## InSe (space group C2/m, no. 12)
r2SCAN+rVV10 results
volume of the unit cell: 1302 Å³
number of atoms in the cell: 40
volume per atom: 32.55 Å³

## Ba3MoN3 (space group P63/m)
r2SCAN+rVV10 results
volume of the unit cell (14 atoms): 336.4 Å³

## Cs2RbRhO6 (space group Fm-3m)
PBEsol results
volume of the unit cell: 744.6 Å³
number of formula units Z: 4

## CsNbTeO6 (space group Imma, no. 74)
PBEsol results
volume of the unit cell (Z = 4): 552.6 Å³
volume per atom: 15.35 Å³

## Y3FeInS7 (space group P63, no. 173)
PET-OMat-S (machine-learned potential) results
volume of the unit cell (Z = 2): 503.0 Å³
volume per atom: 20.96 Å³

## Pt3PdGe4 (space group Pm, no. 6)
PBEsol results
volume of the unit cell: 128.8 Å³
number of atoms in the cell: 8
volume per atom: 16.10 Å³

## Zn4Ti5SiO16 (space group Cm, no. 8)
r2SCANh results
volume of the unit cell (52 atoms): 548.1 Å³

## RuAgCu2 (space group Pmm2)
r²SCAN results
volume of the unit cell: 54.45 Å³
number of formula units Z: 1